First-principles data

Calculations on YRhC$_2$ (C2, No. 5) with r²SCAN yield a unit cell volume of 106.7 Å³, a number of atoms in the cell of 8 and a volume per atom of 13.34 Å³.